DFT results

We ran DFT-LDA on B2 FeCo and found that its cell volume V is 21.09 Å³, its number of formula units Z is 1 and its volume per atom is 10.55 Å³.
When ScVBr6 (P-31m) is calculated with vdW-DF-cx, the cell volume V (8 atoms) is 231.0 Å³.
We ran r2SCAN+U+rVV10 on Ag15Co15In2Sb2O38 (P3) and found that its cell volume V is 819.4 Å³ and its number of formula units Z is 1.
We ran GGA-PBE on InGaPSb (Pmm2) and found that its cell volume V is 112.5 Å³ and its number of formula units Z is 1.
We ran r²SCAN on ThNi5 (P6/mmm) and found that its cell volume V is 82.32 Å³ and its number of formula units Z is 1.
We ran GGA-PBE on NbNO (I41md) and found that its cell volume V is 161.4 Å³ and its number of atoms in the cell is 12.
When RhCa₃O₆ (R3̄c) is calculated with r²SCAN, the cell volume V (hexagonal axes) is 791.4 Å³ and the number of formula units Z is 6.
When Al₂PdCr (P4/mmm) is calculated with r²SCAN, the cell volume V (4 atoms) is 57.76 Å³ and the volume per atom is 14.44 Å³.
When K2Al2SeS3 (P1) is calculated with PET-MAD-S 1.6 (machine-learned potential), the cell volume V is 250.3 Å³ and the number of formula units Z is 1.
We ran r2SCAN+rVV10 on SnS2 (Imma) and found that its cell volume V is 564.2 Å³ and its number of atoms in the cell is 24.
When Ag₅Cu (P4/mmm) is calculated with r²SCAN, the cell volume V (6 atoms) is 97.92 Å³ and the volume per atom is 16.32 Å³.
When La2AgCu (Fm-3m) is calculated with r²SCAN, the cell volume V (Z = 4) is 418.2 Å³.
When AlGa₃BAs₅ (R3m) is calculated with GGA-PBEsol, the cell volume V (hexagonal axes) is 626.4 Å³ and the number of formula units Z is 3.
When SnAg₂Te₃ (Cc) is calculated with r2SCAN+rVV10, the cell volume V is 788.2 Å³ and the number of formula units Z is 4.
We ran GFN1-xTB (tight binding) on rock-salt PbTe (Fm-3m) and found that its cell volume V is 241.3 Å³, its number of formula units Z is 4 and its volume per atom is 30.17 Å³.
We ran GGA-PBE on Cr₂YLaO₆ (R3) and found that its cell volume V (hexagonal axes, Z = 3) is 348.2 Å³.
When VSrBaO₄ (P4/nmm) is calculated with r2SCAN+U, the cell volume V is 200.2 Å³ and the number of formula units Z is 2.
We ran PET-MAD-S 1.6 (machine-learned potential) on Al₃GaNb₂ (R3̄m) and found that its cell volume V (hexagonal axes) is 278.7 Å³ and its number of formula units Z is 3.
When NiRh₂CoLa₂ (C2/m) is calculated with MACE-MPA-0 (machine-learned potential), the cell volume V (12 atoms) is 215.1 Å³.
We ran HISS+SOC on Sc₆As₂PSe₃ (C2/m) and found that its cell volume V (Z = 2) is 475.3 Å³ and its volume per atom is 19.80 Å³.
When BaSrTi2O6 (R3m) is calculated with GGA-PBEsol, the cell volume V (hexagonal axes, 30 atoms) is 367.9 Å³.
When MoTi₂Si₂ (P4/mbm) is calculated with r²SCAN, the cell volume V (Z = 2) is 147.4 Å³.
When ReIn₂Cu₂Cs₅Se₁₀ (C2/c) is calculated with r2SCAN+rVV10, the cell volume V is 2642 Å³, the number of atoms in the cell is 80 and the volume per atom is 33.03 Å³.
We ran r2SCAN+U on Na4CrOsW2O12 (P-1) and found that its cell volume V (Z = 1) is 220.0 Å³ and its volume per atom is 11.00 Å³.
We ran HSE on PbTi₈Si₃N₄ (R3̄m) and found that its cell volume V (hexagonal axes, Z = 3) is 622.3 Å³.
When SnNbZr (I4/mmm) is calculated with GGA-PBEsol, the cell volume V (12 atoms) is 247.7 Å³.
When Ag₂ClBr (P4/mmm) is calculated with WC, the cell volume V is 80.12 Å³ and the number of formula units Z is 1.
We ran r²SCAN on CuYS₂ (Pnma) and found that its cell volume V (16 atoms) is 331.5 Å³ and its volume per atom is 20.72 Å³.
We ran r²SCAN on InTi₃B₄ (Pmmm) and found that its cell volume V is 88.07 Å³, its number of atoms in the cell is 8 and its volume per atom is 11.01 Å³.
When GaCrCu₂O₄ (C2/m) is calculated with GGA-PBEsol, the cell volume V is 171.6 Å³, the number of atoms in the cell is 16 and the volume per atom is 10.72 Å³.
When BaK₂SiTe₄ (I4̄2m) is calculated with r2SCAN+rVV10, the cell volume V (16 atoms) is 573.0 Å³ and the volume per atom is 35.81 Å³.
When Bi₂S₃ (R3̄c) is calculated with r2SCAN+D4, the cell volume V (hexagonal axes, Z = 6) is 823.4 Å³.